Calculated properties

- magnesium beryllium nitride (MgBe2N2) (P-3m1, No. 164): DFT (r2SCAN) Mg root mean square displacement (1D RMSD) at 298 K 0.061 Å, Be root mean square displacement (1D RMSD) at 298 K 0.065 Å, N root mean square displacement (1D RMSD) at 298 K 0.055 Å
- palladium boride (Pd2B) (Pnnm, No. 58): DFT (r2SCAN) Pd root mean square displacement (1D RMSD) at 298 K 0.081 Å, B root mean square displacement (1D RMSD) at 298 K 0.085 Å
- calcium hafnium nitride (CaHfN2) (R-3m, No. 166): DFT (r2SCAN) Ca root mean square displacement (1D RMSD) at 298 K 0.064 Å, Hf root mean square displacement (1D RMSD) at 298 K 0.056 Å, N root mean square displacement (1D RMSD) at 298 K 0.064 Å
- Fe2S3O12 (R-3, No. 148): r2SCAN+U Fe root mean square displacement (1D RMSD) at 298 K 0.078 Å, S root mean square displacement (1D RMSD) at 298 K 0.077 Å, O root mean square displacement (1D RMSD) at 298 K 0.114 Å
- barium yttrium fluoride (Ba3Y2F12) (P4/mbm, No. 127): DFT (r2SCAN) Ba root mean square displacement (1D RMSD) at 298 K 0.102 Å, Y root mean square displacement (1D RMSD) at 298 K 0.096 Å, F root mean square displacement (1D RMSD) at 298 K 0.128 Å
- post-perovskite IrCaO3: DFT (r2SCAN) Ca root mean square displacement (1D RMSD) at 298 K 0.076 Å, Ir root mean square displacement (1D RMSD) at 298 K 0.051 Å, O root mean square displacement (1D RMSD) at 298 K 0.071 Å
- SmMg2H7 (P41212): DFT (r2SCAN) Sm root mean square displacement (1D RMSD) at 298 K 0.085 Å, Mg root mean square displacement (1D RMSD) at 298 K 0.093 Å, H root mean square displacement (1D RMSD) at 298 K 0.151 Å